Calculated properties

| crystal | space group | system | method | remark | result |
|---|---|---|---|---|---|
| Ba$_2$Y$_2$Mn$_4$O$_{11}$ | Cmmm | - | r2SCAN+U | - | C$_{44}$ 79.6 GPa; C$_{55}$ 106 GPa; C$_{66}$ 50.4 GPa |
| ordered Ba$_{0.5}$Ca$_{0.5}$PdO$_3$ | Amm2 | - | DFT (PBEsol) | doubtful | static dielectric constant κ 19 |
| Y2ZrIn | P4/mmm | - | r2SCAN meta-GGA | - | C$_{11}$ 96.7 GPa; C$_{12}$ 29.2 GPa; C$_{13}$ 54.6 GPa; C$_{33}$ 79.2 GPa; C$_{44}$ 59.1 GPa; C$_{66}$ 32.4 GPa |
| C$_{18}$H$_{14}$O$_2$S$_2$ | P$\bar{1}$ | at 4 GPa | r2SCAN+D3(BJ) | - | lattice parameter a 3.504 angstrom; b-axis lattice constant 9.472 angstrom; c 9.947 angstrom; theoretical density 1.757 g/cc; avg. NN distance r$_{NN}$ 1.162 angstrom; shortest S–neighbor distance in the first coordination shell 1.715 angstrom |